Simulation summary

According to DFT (PBEsol), Cs₂PdS₂ (Immm) has a unit cell volume of 280.1 Å³, a number of formula units Z of 2 and a volume per atom of 28.01 Å³. According to DFT (r2SCAN), HfVO₃(AsO₄) (R3) has a conventional cell volume (hexagonal axes, 30 atoms) of 537.3 Å³. According to DFT (PBEsol), K₂LiP (R3m) (remark: doubtful: two programs disagree under PBEsol) has a unit cell volume (hexagonal axes) of 337.3 Å³ and a number of atoms in the cell of 12. According to DFT (r2SCAN), Ti4WC4 (I4/m) has a unit cell volume of 200.7 Å³ and a number of formula units Z of 2. At the SevenNet-l3i5 (machine-learned potential) level, Ru₂CoNi (P2/m) shows a volume of the unit cell (4 atoms) of 50.59 Å³ and a volume per atom of 12.65 Å³. According to r2SCAN+rVV10, TeO₃ (Im3̄) has a unit cell volume of 381.4 Å³ and a number of formula units Z of 8. At the DFT (r2SCAN) level, Ag₃Zn (P6̄m2) shows a volume of the unit cell (Z = 1) of 66.20 Å³ and a volume per atom of 16.55 Å³. At the hybrid DFT (HSE06) level, KZnHgGaSe₄ (I4̄) shows a cell volume (16 atoms) of 457.7 Å³ and a volume per atom of 28.61 Å³. At the r2SCAN+U level, CsMnSbO₄ (P4/nmm) shows a conventional cell volume of 214.6 Å³ and a number of atoms in the cell of 14. At the HSE06+D3 level, Sc₂Te₅O₁₃ (P1̄) shows a cell volume V (40 atoms) of 548.4 Å³. According to DFT (PBE), HfTiSi2O8 (I-4m2) has a unit cell volume of 252.1 Å³ and a number of formula units Z of 2. According to PET-OMat-S (machine-learned potential), HfNb₂WO₈ (Pmmm) has a unit cell volume (12 atoms) of 149.8 Å³. At the r2SCAN+SOC level, SrMo2Ge2C (P4/mmm) shows a conventional cell volume of 103.4 Å³, a number of atoms in the cell of 6 and a volume per atom of 17.23 Å³. According to B3LYP, Mo₂C (Pbcn) has a unit cell volume of 151.1 Å³ and a number of formula units Z of 4. At the DFT-LDA level, ZrGe2 (P6222) shows a cell volume V of 154.8 Å³, a number of atoms in the cell of 9 and a volume per atom of 17.20 Å³. At the r2SCAN+rVV10 level, Cu₂HgBr₄ (I4̄2m) shows a volume of the conventional unit cell (14 atoms) of 368.6 Å³. At the TM level, Mn₂Rh₃As (P3̄m1) shows a cell volume V (6 atoms) of 82.67 Å³. At the DFT (r2SCAN) level, Ag₃AuIn₈ (I4/m) shows a unit cell volume of 1078 Å³ and a number of formula units Z of 4. According to HISS, SrRh₂Se₆ (P3̄1m) has a conventional cell volume (Z = 1) of 207.5 Å³ and a volume per atom of 23.06 Å³. At the OFR2 level, TiRuCuSn (I4̄m2) shows a conventional cell volume (Z = 2) of 121.2 Å³. According to PET-OMAD-S (machine-learned potential), NbC (P63/mmc) has a unit cell volume (Z = 2) of 43.79 Å³ and a volume per atom of 10.95 Å³. At the DFT (r2SCAN) level, Fr₂K₂OBr₂ (I4/mmm) shows a unit cell volume of 518.8 Å³ and a number of atoms in the cell of 14. According to PET-OMat-S+D3(BJ) (machine-learned potential), BiSb3Se6 (R3m) has a unit cell volume (hexagonal axes, 30 atoms) of 807.1 Å³. According to MACE-MPA-0 (machine-learned potential), V₆AuSi (Pm3̄) has a unit cell volume (Z = 1) of 109.6 Å³.